Simulation summary

We ran r2SCAN on the (011) face of NdMn6Ge6 (space group #38) and found that its adsorption energy of O by r2SCAN is -0.93 eV, its adsorption energy of N by r2SCAN is -1.25 eV and its adsorption energy of N less that of O by r2SCAN is -0.316 eV.